Computed values

crystal	space group	theory	energy of formation [eV/atom]
Ta₁₀SiGe	C2/m, #12	DFT (PBEsol)	-0.13